DFT results

Hf5ScAu8 (space group Amm2, orthorhombic) was studied in DFT-HSE06, where its volume of the unit cell equals 532.6 Å³ and its number of atoms in the cell equals 28.